| formula | space group | case | theory | bromine donor binding energy below the conduction band edge with the HSE06 hybrid functional [eV] | defect acceptor charge transition level (CTL) relative to E_V from the HSE06 hybrid functional [eV] | HSE06-calculated depth ΔE of the deepest defect level from the closer of E_c and E_v [eV] |
|---|---|---|---|---|---|---|
| CaSiS3 | C2/c | Br dopant on a S site (Br_S) | the study of a defect in HSE06 (with r²SCAN+rVV10's lattice and size correction) | 1.16 | 2.50 | 1.16 |